DFT results

CaAgSi2 [Cmcm] / r²SCAN / resistivity times mean free path along worst axis: 35.7 ×10⁻¹⁶ Ω m²
Ca2Au3Bi [Pmm2] / r²SCAN / resistivity times mean free path along worst axis: 23.8 ×10⁻¹⁶ Ω m²
BaPtTaO6 [P312] / r²SCAN / resistivity times mean free path along worst axis: 832 ×10⁻¹⁶ Ω m² / spin polarisation of current: -99 %
N2 Zr3 [P$\bar{3}$m1] / r²SCAN / resistivity times mean free path along worst axis: 16.5 ×10⁻¹⁶ Ω m²
Ca1 Mg1 Sc2 [P4mm] / r²SCAN / resistivity times mean free path along worst axis: 33.0 ×10⁻¹⁶ Ω m² / spin polarisation of current: -15 %
Ga2 Hf3 Zn2 [Immm] / r²SCAN / resistivity times mean free path along worst axis: 28.0 ×10⁻¹⁶ Ω m²
Zr4Ru5In [P4/mmm] / r²SCAN / resistivity times mean free path along worst axis: 33.9 ×10⁻¹⁶ Ω m²
Ir1 Mg1 Si1 Zn1 [P6$_{3}$mc] / r²SCAN / resistivity times mean free path along worst axis: 136 ×10⁻¹⁶ Ω m²
Ga1 Sr1 Y1 [Cmcm] / r²SCAN / resistivity times mean free path along worst axis: 457 ×10⁻¹⁶ Ω m²
Mg2Pd3In2 [R-3m] / r²SCAN / resistivity times mean free path along worst axis: 26.6 ×10⁻¹⁶ Ω m²
Dy1 Rh2 Si2 [I4/mmm] / r²SCAN / resistivity times mean free path along worst axis: 19.1 ×10⁻¹⁶ Ω m²
Sc1 Te5 Y4 [I4/m] / r2SCAN+rVV10 / resistivity times mean free path along worst axis: 16.2 ×10⁻¹⁶ Ω m²
Nd1 Ni1 Sb2 [P4/nmm] / r²SCAN / resistivity times mean free path along worst axis: 42.1 ×10⁻¹⁶ Ω m²
Ba2AuAs3 [Fmmm] / r2SCAN+rVV10 / resistivity times mean free path along worst axis: 84.6 ×10⁻¹⁶ Ω m²
Pd1 Pt4 Rh3 [I4/mmm] / r²SCAN / resistivity times mean free path along worst axis: 7.35 ×10⁻¹⁶ Ω m² / spin polarisation of current: -4 %
Mn6NiPdN2 [P4/mmm] / r²SCAN / resistivity times mean free path along worst axis: 26.8 ×10⁻¹⁶ Ω m² / spin polarisation of current: -1 %
ScPd5Zn4 [P4/mmm] / r²SCAN / resistivity times mean free path along worst axis: 26.1 ×10⁻¹⁶ Ω m²
GaZrS [P4/nmm] / r²SCAN / resistivity times mean free path along worst axis: 138 ×10⁻¹⁶ Ω m²
Ag4Au2Ga [Cmmm] / r²SCAN / resistivity times mean free path along worst axis: 21.1 ×10⁻¹⁶ Ω m²
La2 Ni3 Pt1 Si4 [P$\bar{4}$m2] / r²SCAN / resistivity times mean free path along worst axis: 23.6 ×10⁻¹⁶ Ω m²
Fe2RhO6 [P42/mnm] / r2SCAN+U / resistivity times mean free path along worst axis: 88.9 ×10⁻¹⁶ Ω m² / spin polarisation of current: 100 %
Cr1 Ru2 [C2/m] / r²SCAN / resistivity times mean free path along worst axis: 16.6 ×10⁻¹⁶ Ω m²
La6Mg2Ag [C2/m] / r²SCAN / resistivity times mean free path along worst axis: 30.9 ×10⁻¹⁶ Ω m²
Ir3 Si1 Y2 [P6$_{3}$/mmc] / r²SCAN / resistivity times mean free path along worst axis: 23.9 ×10⁻¹⁶ Ω m²
N2 P1 S2 Y6 [C2/m] / r²SCAN / resistivity times mean free path along worst axis: 29.6 ×10⁻¹⁶ Ω m²
P2 Pt7 Sn1 [I4/mmm] / r²SCAN / resistivity times mean free path along worst axis: 28.9 ×10⁻¹⁶ Ω m²
Al2 Ni1 Y1 [Pnma] / r²SCAN / resistivity times mean free path along worst axis: 43.7 ×10⁻¹⁶ Ω m²
Co2 Mg5 Y4 [P2/m] / r²SCAN / resistivity times mean free path along worst axis: 45.9 ×10⁻¹⁶ Ω m²
Sc2RuZn4 [P4/nmm] / r²SCAN / resistivity times mean free path along worst axis: 66.6 ×10⁻¹⁶ Ω m²
Au7 Ba2 Sn1 [P$\bar{4}$m2] / r²SCAN / resistivity times mean free path along worst axis: 29.4 ×10⁻¹⁶ Ω m²
Sr5InGa2 [I4/mcm] / r²SCAN / resistivity times mean free path along worst axis: 62.0 ×10⁻¹⁶ Ω m² / spin polarisation of current: 27 %
CaPtZn [P63/mmc] / r²SCAN / resistivity times mean free path along worst axis: 20.6 ×10⁻¹⁶ Ω m²